First-principles data

La2Pd2Te (P4/mbm) was studied in r²SCAN+rVV10, where its resistivity times mean free path along worst axis equals 35.7 ×10⁻¹⁶ Ω m².
Within DFT-r2SCAN, BiTiGeO6 (P-31c) is found to have a resistivity times mean free path along worst axis of 39.4 ×10⁻¹⁶ Ω m².
Within DFT-r2SCAN, FeNi (I4_1/amd) is found to have a resistivity times mean free path along worst axis of 8.49 ×10⁻¹⁶ Ω m² and a spin polarisation of current of 73 %.
Ag4Ca2La (Immm) was studied in DFT-r2SCAN, where its resistivity times mean free path along worst axis equals 23.3 ×10⁻¹⁶ Ω m².
Within DFT-r2SCAN, Ag4Sc3Sn4 (Immm) is found to have a resistivity times mean free path along worst axis of 67.3 ×10⁻¹⁶ Ω m².
GePtTa (Pnma) was studied in DFT-r2SCAN, where its resistivity times mean free path along worst axis equals 27.8 ×10⁻¹⁶ Ω m².
Ge2IrMg2Ni (Ibam) was studied in DFT-r2SCAN, where its resistivity times mean free path along worst axis equals 23.5 ×10⁻¹⁶ Ω m².
Within DFT-r2SCAN, Ti3RhPdIn3 (P-6) is found to have a resistivity times mean free path along worst axis of 25.0 ×10⁻¹⁶ Ω m².
Sc9GaAl2 (P4/mmm) was studied in DFT-r2SCAN, where its resistivity times mean free path along worst axis equals 24.1 ×10⁻¹⁶ Ω m² and its spin polarisation of current equals 23 %.
ITe2W (Pmmn) was studied in r²SCAN+rVV10, where its resistivity times mean free path along worst axis equals 278 ×10⁻¹⁶ Ω m².
Within DFT-r2SCAN, ordered CoAs0.75P0.25 (Pm) is found to have a resistivity times mean free path along worst axis of 25.0 ×10⁻¹⁶ Ω m² and a spin polarisation of current of 26 %.
NPdPtSr2 (P4/mmm) was studied in DFT-r2SCAN, where its resistivity times mean free path along worst axis equals 96.5 ×10⁻¹⁶ Ω m².
GaHf4N2Sn (P-6m2) was studied in DFT-r2SCAN, where its resistivity times mean free path along worst axis equals 22.6 ×10⁻¹⁶ Ω m².
Within DFT-r2SCAN, CoGa4PdSc2 (Amm2) is found to have a resistivity times mean free path along worst axis of 27.0 ×10⁻¹⁶ Ω m².
Within DFT-r2SCAN, InGaSn6 (P4/mmm) is found to have a resistivity times mean free path along worst axis of 8.58 ×10⁻¹⁶ Ω m².
In2Ru (P4/mmm) was studied in DFT-r2SCAN, where its resistivity times mean free path along worst axis equals 14.7 ×10⁻¹⁶ Ω m².
Within DFT-r2SCAN, Pd2RhZn3 (P4/mmm) is found to have a resistivity times mean free path along worst axis of 18.4 ×10⁻¹⁶ Ω m².
Al2GaSc3 (P4/mmm) was studied in DFT-r2SCAN, where its resistivity times mean free path along worst axis equals 21.1 ×10⁻¹⁶ Ω m².
Within DFT-r2SCAN, Cu2In2La (I4/mmm) is found to have a resistivity times mean free path along worst axis of 18.1 ×10⁻¹⁶ Ω m².
Within r²SCAN+U, Ag5Co3F12 (P-62m) is found to have a resistivity times mean free path along worst axis of 237 ×10⁻¹⁶ Ω m² and a spin polarisation of current of -99 %.
Within DFT-r2SCAN, CGaSc2Zr (P4/mmm) is found to have a resistivity times mean free path along worst axis of 24.6 ×10⁻¹⁶ Ω m².
Within DFT-r2SCAN, Ti3V3Ir2 (R32) is found to have a resistivity times mean free path along worst axis of 20.4 ×10⁻¹⁶ Ω m².
Mg5Ni4Y9 (P4/mmm) was studied in DFT-r2SCAN, where its resistivity times mean free path along worst axis equals 33.4 ×10⁻¹⁶ Ω m².
Ga3Ge2La3Ni (P-62m) was studied in DFT-r2SCAN, where its resistivity times mean free path along worst axis equals 25.5 ×10⁻¹⁶ Ω m².
Within DFT-r2SCAN, ordered YSe0.2S0.8 (C2/m) is found to have a resistivity times mean free path along worst axis of 17.6 ×10⁻¹⁶ Ω m².
Within r²SCAN+rVV10, AgMgSe4Sn (Imma) is found to have a resistivity times mean free path along worst axis of 98.3 ×10⁻¹⁶ Ω m².
InSb3Zr5 (P6_3/mcm) was studied in DFT-r2SCAN, where its resistivity times mean free path along worst axis equals 35.2 ×10⁻¹⁶ Ω m².
Within DFT-r2SCAN, GeLa2Ru2 (C2/c) is found to have a resistivity times mean free path along worst axis of 65.8 ×10⁻¹⁶ Ω m².
Within r²SCAN+rVV10, Ti3TeSe6 (P-3m1) is found to have a resistivity times mean free path along worst axis of 578 ×10⁻¹⁶ Ω m² and a spin polarisation of current of 4 %.
Within DFT-r2SCAN, CrFeSi (Cmmm) is found to have a resistivity times mean free path along worst axis of 83.8 ×10⁻¹⁶ Ω m².
Within r²SCAN+rVV10, Br9Cu2SnTl3 (P-3m1) is found to have a resistivity times mean free path along worst axis of 83.7 ×10⁻¹⁶ Ω m² and a spin polarisation of current of -22 %.
Cu6Zn (R-3) was studied in DFT-r2SCAN, where its resistivity times mean free path along worst axis equals 7.46 ×10⁻¹⁶ Ω m².